Computed values

We ran r2SCAN with HSE06 band edges on Fe on Zn's site in stannite Cu2ZnSiS4 [I-42m] (remark: further charges may be stable) and found that its transition level above valence band (+1/0) is 0.29 eV, its transition level below conduction band (+1/0) is 2.25 eV, its transition level above valence band (0/-1) is 2.04 eV and its transition level below conduction band (0/-1) is 0.51 eV.

When a Si atom occupying an Y lattice site complexed with a Hf atom occupying an Y lattice site in cubic yttrium(III) oxide is calculated with hybrid DFT (HSE06), the transition level above valence band (-1/-2) is 5.48 eV and the transition level below conduction band (-1/-2) is 0.18 eV.